Calculated properties

Formula; Symmetry; Method; Net moment per formula unit [μB]
lead ruthenium selenide (PbRuSe4); Cmmm; HSE06; 0.00